Computed values

AlPd2Y(0001) (P63/mmc), terminated by Pd over Al / r2SCAN / work function Φ 4.4 eV
Pt2La7Ge2 (Imm2) / r2SCAN / orbital-resolved DOS at E_F for La 5d (eV⁻¹ per La atom) 0.91 / orbital-resolved DOS at E_F for La 4f (eV⁻¹ per La atom) 0.085 / orbital-resolved DOS at E_F for Pt 5d (eV⁻¹ per Pt atom) 0.15 / orbital-resolved DOS at E_F for Ge 4s (eV⁻¹ per Ge atom) 0.013 / orbital-resolved DOS at E_F for Ge 4p (eV⁻¹ per Ge atom) 0.19
RhAgK2I6 (P-3m1) / r2SCAN+rVV10 / V/N 38 A^3/atom
Nd7S6Cl9 (P2/c), (010) surface, ending in 2 Cl over 2 Cl and 2 Cl / r2SCAN+rVV10 (remark: 4f levels left out) / azimuthally averaged tensile surface stress 0.6 N/m
Ga2MgS4 (R-3m) / r2SCAN+rVV10 / ΔH_f -1.1 eV/atom
InZn4Ag3Ba2 (P-4m2) / r2SCAN / ε_2^inter(3 eV) 5.0 / ε_2^inter(5 eV) 4.0
AlGaNi4Zr2 (P-3m1) / r2SCAN / real dielectric function ε_1(633 nm) 7.3 / Im(ε) at 633 nm 13
BaYAuS3 (Cmcm) / r2SCAN / conduction-band effective mass 0.92 m0
Zn2SnSiN4 (Pmn21), at 300 K / r2SCAN / single-grain lattice thermal conductivity κ_l (a axis, 100 nm grain) 12 W m⁻¹ K⁻¹ / κ_L along b in a single 100 nm grain 8.6 W m⁻¹ K⁻¹ / single-grain lattice thermal conductivity κ_l (c axis, 100 nm grain) 12 W m⁻¹ K⁻¹
Cd23Th6 (Fm-3m) / r2SCAN / V/N 24 A^3/atom
CoFr2S2 (Ibam) / r2SCAN+rVV10 / Co 3d electron count per atom (filled states) 7.4 / band center ε_3d − E_VBM of occupied Co states -2.22 eV / S 3p electron count per atom (filled states) 5.2 / band center ε_3p − E_VBM of occupied S states -2.35 eV
Zr23S32 (P1) / r2SCAN / Zr 4d electron count per atom (filled states) 3.0 / S 3p electron count per atom (filled states) 4.6 / occupied S 3p band center relative to the Fermi level -4.72 eV
PtPd4La2Ge3 (P-4m2) / r2SCAN / ε_2^inter(3 eV) 8.1 / ε_2^inter(5 eV) 7.2
orthorhombic Mo3Al2O12 / r2SCAN / mean on-site interatomic force constant (IFC) for Al 276 N/m / mean on-site interatomic force constant (IFC) for Mo 1021 N/m / mean on-site interatomic force constant (IFC) for O 298 N/m
SnCuIrZr (F-43m) / r2SCAN / average Zr Bader charge 1.62 e / average Ir Bader charge -1.73 e / average Cu Bader charge -0.16 e / average Sn Bader charge 0.27 e
Be2PbBaF8 (C2/m) / r2SCAN / energy offset between the first and second valence bands 0.91 eV
TaGdO4 (P21/c) / r2SCAN / shear modulus G 43 GPa / elastic modulus 117 GPa
cubic TiW(110) [bcc (110)] deposited on rhombohedral LaAlO3(10-14) / r2SCAN+rVV10 / shortest film–substrate distance 2.01 Å / interfacial dipole 1.47 eV
MnLiFr2O4 (Cmc21) / r2SCAN+U / Mn quadrupolar coupling constant C_Q (absolute value) 5.15 MHz / highest Mn NQR frequency 1.53 MHz
AuZrSc (Cmcm) / r2SCAN / V/N 21 A^3/atom
AsOF (Pna21), +3% uniaxial strain along [001] / HSE06+D3(BJ) / lowest optical phonon frequency at Γ (imaginary shown as negative) 49.47 cm^-1
Li16Ni4SiO32P7 (P1) / r2SCAN+U (remark: the magnetic order is undecided) / net spin moment 0.1 μB per atom
Zn2Hg4SnCdTe8 (Cm) / PET-OMat-S (machine-learned potential) / lowest optical phonon frequency at Γ (imaginary shown as negative) 11.75 cm^-1
KAc2IrO8 (P2/m) / r2SCAN / size of the spin moment per iridium atom with spin-orbit interaction included 0.66 μB
Zn12Mg5La2 (R-3m) / r2SCAN / reflection dip wavelength λ_dip 390 nm / reflectivity at the bottom of the spectral dip 62 %
CuRuO3 (R-3) / PBEsol (remark: without LO-TO splitting) / highest-frequency Γ mode without LO–TO splitting 581 cm^-1
Ti2Ni9As (P4/mmm) / r2SCAN / ΔH_f -0.3 eV/atom
AgTl2F7 (Cmmm) / r2SCAN / energy above the hull (EAH) 71 meV per atom / energy of cohesion 3.10 eV/atom / crystal density 6.83 g cm⁻³ / SOC-corrected formation energy -1.751 eV/atom
YBiTeO6 (P-31c) / r2SCAN shifted to the HSE06 gap + SOC / refractive index perpendicular to the c axis at 589 nm 2.24 / refractive index at 589 nm for light polarized along c 2.18
Ag2Cu3Pd4 (C2/m) / r2SCAN / orbital-resolved DOS at E_F for Pd 4d (eV⁻¹ per Pd atom) 0.54 / orbital-resolved DOS at E_F for Cu 3d (eV⁻¹ per Cu atom) 0.15 / orbital-resolved DOS at E_F for Ag 4d (eV⁻¹ per Ag atom) 0.073
rhombohedral Bi(0001) deposited on tetragonal Ga2AsP(100) [zincblende (110)] / r2SCAN+rVV10 (remark: this method failed a lab check: work of separation) / interfacial work of separation 0.44 J/m²
Tb3CuSiSe7 (P63), Mg on Tb's site / r2SCAN with HSE06 band edges (remark: further charges may be stable) / number of unpaired electrons outside 4f shells in charge state 0 1 / number of unpaired electrons outside 4f shells in charge state -1 0.00